DFT results

Calculations on TaWCo3Cu [R3m] with DFT (LDA) yield a unit cell volume (hexagonal axes, 18 atoms) of 213.7 Å³ and a volume per atom of 11.87 Å³. Calculations on Ta2Ag [I4/mmm] with DFT (PBEsol) yield a unit cell volume of 103.5 Å³ and a number of atoms in the cell of 6.